Calculated properties

ε-molybdenum trioxide, Co interstitial; the study of a defect (r2SCAN+rVV10, against HSE06's band edges); defect formation energy at mid-gap under the most favorable growth conditions: 0.84 eV; formation energy of interstitial Co at mid-gap, referenced to elemental Co: -1.41 eV